r2SCAN meta-GGA predicts that In₃GaAs₄ (R3m) has a volume of the conventional unit cell (hexagonal axes) of 649.9 Å³, a number of formula units Z of 3 and a volume per atom of 27.08 Å³.
DFT (PBE) predicts that TbRu₃B₂ (P6/mmm) has a volume of the unit cell (6 atoms) of 79.56 Å³.
r2SCAN meta-GGA gives La₂Fe₂Si₂C (C2/m) a conventional cell volume of 254.9 Å³ and a number of atoms in the cell of 14.
r2SCAN meta-GGA gives InAl2AsSb2 (Cm) a conventional cell volume (Z = 2) of 346.1 Å³.
r2SCAN meta-GGA gives Zn₄S₂SeTe (P3m1) a cell volume of 180.1 Å³ and a number of atoms in the cell of 8.
DFT (PBE) predicts that MoNi₁₅Al₄ (P4/mmm) has a unit cell volume (20 atoms) of 227.2 Å³.
rVV10 predicts that Al2Se2S (Cm) has a conventional cell volume (20 atoms) of 451.2 Å³.
r2SCAN meta-GGA predicts that La₃Cu₂Ga (Cmmm) has a volume of the conventional unit cell of 301.4 Å³ and a number of atoms in the cell of 12.
r2SCAN meta-GGA gives CaBi₄Si₃O₁₃ (P6₃) a unit cell volume of 569.1 Å³ and a number of formula units Z of 2.
r²SCAN+U gives Ca₂LaFe₂GaO₈ (Pm) a unit-cell volume (28 atoms) of 342.2 Å³.
PET-OMat-S (machine-learned potential) predicts that CoPdNi (P3m1) has a cell volume V of 37.59 Å³, a number of atoms in the cell of 3 and a volume per atom of 12.53 Å³.
r2SCAN meta-GGA gives Fe4NiAu2 (I4/mmm) a unit-cell volume (Z = 2) of 189.1 Å³.
DFT (PBE) gives KLaBi (I4/mmm) a unit-cell volume of 504.3 Å³, a number of atoms in the cell of 12 and a volume per atom of 42.02 Å³.
DFT (PBE) predicts that molybdenum phosphide (I4₁md) has a volume of the conventional unit cell of 116.7 Å³, a number of atoms in the cell of 8 and a volume per atom of 14.59 Å³.
r²SCAN+rVV10 predicts that Na5Cu3Au2O10 (P-1) has a conventional cell volume of 239.6 Å³ and a number of atoms in the cell of 20.
SevenNet-0 (machine-learned potential) gives fluorite-type MgF2 (Fm-3m) a volume of the conventional unit cell of 125.9 Å³ and a number of atoms in the cell of 12.
r²SCAN+D3(BJ)-ATM gives Ta₅W₂C₇ (R3̄m) a volume of the unit cell (hexagonal axes) of 455.4 Å³, a number of formula units Z of 3 and a volume per atom of 10.84 Å³.
DFT (PBE) gives Ta₃Te₄ (C2/m) a unit cell volume (Z = 2) of 336.8 Å³.
PET-OMAD-S (machine-learned potential) gives Ag5Cd4 (I4/mmm) a unit cell volume (18 atoms) of 323.7 Å³ and a volume per atom of 17.99 Å³.
PET-OMat-S (machine-learned potential) predicts that TiCrC2 (R-3m) has a unit cell volume (hexagonal axes, Z = 3) of 111.5 Å³.
r²SCAN+U gives Ba₂VO₄ (P2₁/c) a cell volume of 485.2 Å³ and a number of atoms in the cell of 28.
r2SCAN meta-GGA predicts that Mn₃Co₅Al₂ (I4/m) has a cell volume (40 atoms) of 454.0 Å³.
r²SCAN+U+rVV10 predicts that CrIrI6 (C2) has a unit cell volume of 537.6 Å³ and a number of formula units Z of 2.
PET-OMAD-S+D3(BJ) (machine-learned potential) predicts that orthorhombic tridymite (silicon dioxide) (C222₁) has a unit cell volume of 344.5 Å³ and a number of atoms in the cell of 24.
DFT (PBE) predicts that TiCo2Hg (Fm-3m) has a cell volume V (16 atoms) of 222.5 Å³.
DFT (PBE) predicts that YSc₂Al₂N₅ (R3m) has a conventional cell volume (hexagonal axes) of 328.1 Å³ and a number of atoms in the cell of 30.
HSE06 hybrid DFT gives AuSbTe (C2/c) a cell volume V of 679.8 Å³, a number of formula units Z of 8 and a volume per atom of 28.32 Å³.
vdW-DF2 predicts that Ag₃Au₃H₄F₂ (Cm) has a volume of the conventional unit cell of 393.0 Å³, a number of atoms in the cell of 24 and a volume per atom of 16.38 Å³.
Stillinger-Weber (force field) predicts that Cd₄ZnSe₄Te (R3m) has a unit cell volume (hexagonal axes, 30 atoms) of 830.4 Å³.
r²SCAN+rVV10 gives Li₂MnO₂ (C2) a volume of the unit cell of 197.2 Å³, a number of atoms in the cell of 20 and a volume per atom of 9.860 Å³.
r2SCAN meta-GGA predicts that NiCrVO₅ (C2/c) has a volume of the conventional unit cell of 370.9 Å³ and a number of atoms in the cell of 32.
r2SCAN meta-GGA predicts that Ir₆ZnGa₅ (Cmmm) has a unit cell volume (24 atoms) of 329.8 Å³.